Calculated properties

Mo3SSe5 [Cm] by r2SCAN+D3(BJ) -> calculated direct band gap 1.547 eV
Ba2HFCl2 [P-4m2], on the lattice of Sr2HFCl2 by HSE06 -> calculated direct band gap 4.755 eV